Simulation summary

formula & theory & vibrational free energy at 50 K [meV/atom] & vibrational free energy at 100 K [meV/atom] & vibrational free energy at 200 K [meV/atom] & vibrational free energy at 298 K [meV/atom] & vibrational free energy at 600 K [meV/atom] & vibrational free energy at 1000 K [meV/atom] \\
\hline
Al3K4Si3O12Cl sodalite & DFT (r2SCAN) & 80 & 78 & 69 & 52 & -33 & -199 \\